{"compound": "Pt2 Rh1 Zn6", "space_group": "C2/m", "method": "r2SCAN", "average volume per atom [Å^3/atom]": 14.0}
{"compound": "Pb1 Pt10 Sn1", "space_group": "Pmmm", "system": "1 + 1 superlattice", "method": "PBEsol", "average volume per atom [Å^3/atom]": 16.0}